DFT results

- Ca1 Ge2 Te3 (Immm, No. 71): PET-OMat-S (machine-learned potential) unit cell volume (12 atoms) 352.8 Å³
- melilite-type distrontium magnesium disilicate: hybrid DFT (HSE06) unit cell volume (Z = 2) 332.9 Å³
- AlAs3Te6 (Cm): HSEsol conventional cell volume 558.0 Å³, number of formula units Z 2
- NiAl (R-3m): PET-OMat-S (machine-learned potential) cell volume V (hexagonal axes, Z = 3) 75.33 Å³
- Mg1 Nb1 Ru2 (Fm-3m, No. 225): DFT (r2SCAN) unit-cell volume (Z = 4) 241.6 Å³, volume per atom 15.10 Å³
- Ge3 Li4 Sr1 (P4/mmm, No. 123): r²SCAN+D3(BJ) cell volume (8 atoms) 162.9 Å³
- tetragonal spinel LiZnNbO4 (P4322): SevenNet-l3i5 (machine-learned potential) volume of the conventional unit cell (28 atoms) 323.4 Å³, volume per atom 11.55 Å³
- Li6 O2 Te1 (Pbam, No. 55): hybrid DFT (HSE06) unit-cell volume (18 atoms) 234.4 Å³, volume per atom 13.02 Å³
- Al4 In1 Pt1 Y1 (P4/mmm, No. 123): SevenNet-l3i5 (machine-learned potential) volume of the unit cell (Z = 1) 135.4 Å³
- Al2 In3 Sb5 (C2, No. 5): MACE-MPA-0 (machine-learned potential) unit cell volume 667.5 Å³, number of formula units Z 2
- Mo1 O5 Se1 (Cm, No. 8): DFT (r2SCAN) unit cell volume 469.8 Å³, number of atoms in the cell 28
- Ca1 O11 Ta4 (P6322, No. 182): hybrid DFT (HSE06) unit cell volume 410.2 Å³, number of formula units Z 2, volume per atom 12.82 Å³
- C1 N1 Zr4 (Cmmm, No. 65): PET-OMAD-S (machine-learned potential) unit cell volume (Z = 2) 193.3 Å³, volume per atom 16.11 Å³
- In1 O3 Sc1 (R32, No. 155): MACE-MPA-0 (machine-learned potential) volume of the unit cell (hexagonal axes) 379.4 Å³, number of atoms in the cell 30
- Al (Fm-3m): r²SCAN+D4 unit cell volume (4 atoms) 62.96 Å³
- low kalsilite (KAlSiO4): DFT (r2SCAN) conventional cell volume 201.5 Å³, number of atoms in the cell 14